Calculated properties

Task: estimate the r²SCAN+rVV10 result for intermetallic RhBi2 (space group P31m, No. 157).
Answer: volume of the unit cell 227.2 Å³ and number of atoms in the cell 9

Q: What does r²SCAN+U give for Na2Cu2Si4O11 (space group P-1)?
A: The volume of the conventional unit cell (19 atoms) is 262.0 Å³.

Task: estimate the r²SCAN+rVV10 result for potassium silver plutonium selenide (KAgPuSe3) (space group Cmcm, No. 63).
Answer: volume of the conventional unit cell 647.3 Å³, number of atoms in the cell 24 and volume per atom 26.97 Å³

Task: estimate the MS0 result for NaGeO6I (space group P312, No. 149).
Answer: conventional cell volume 112.2 Å³ and number of formula units Z 1

Q: What does DFT-r2SCAN give for calcium lanthanum indium nitride (Ca2LaInN) (space group P4/mmm, No. 123)?
A: The cell volume (Z = 1) is 125.4 Å³.

Q: What does r²SCAN+SOC give for Rb4Br3I (space group Cmmm)?
A: The unit cell volume is 700.8 Å³ and the number of formula units Z is 2.

Q: What does DFT-PBEsol give for hafnium zirconium tin selenide (HfZrSnSe6) (space group P3m1, No. 156)?
A: The volume of the unit cell is 219.4 Å³ and the number of atoms in the cell is 9.

Q: What does rSCAN give for intermetallic NiCuSnBi (space group P3m1, No. 156)?
A: The conventional cell volume is 76.22 Å³, the number of formula units Z is 1 and the volume per atom is 19.06 Å³.

Q: What does DFT-r2SCAN give for La2ZrN2S2 (space group I4/mmm, No. 139)?
A: The unit cell volume is 269.1 Å³ and the number of atoms in the cell is 14.

Task: estimate the HSEsol result for yttrium scandium carbide (YSc5C2) (space group C2/m, No. 12).
Answer: volume of the conventional unit cell (Z = 2) 318.9 Å³

Task: estimate the DFT-r2SCAN result for intermetallic PdPt12Cu3 (space group P4/mmm, No. 123).
Answer: unit cell volume 233.6 Å³ and number of formula units Z 1

Q: What does BLYP give for Ag2GaBO4 (space group I-4)?
A: The unit cell volume (16 atoms) is 193.3 Å³ and the volume per atom is 12.08 Å³.

Task: estimate the r²SCAN+U result for Li4Cr2Si3O10 (space group C2/c, No. 15).
Answer: unit-cell volume (76 atoms) 826.9 Å³

Task: estimate the DFT-PBE result for lithium yttrium zirconium oxide (LiYZr2O6) (space group Amm2, No. 38).
Answer: unit-cell volume 284.1 Å³ and number of formula units Z 2

Task: estimate the DFT-HSE06 result for copper manganese fluoride (CuMnF4) (space group P21/c, No. 14).
Answer: volume of the conventional unit cell 150.4 Å³ and number of atoms in the cell 12

Task: estimate the DFT-r2SCAN result for lithium tin phosphide (LiSnP) (space group R-3m, No. 166).
Answer: unit cell volume (hexagonal axes) 372.4 Å³, number of formula units Z 6 and volume per atom 20.69 Å³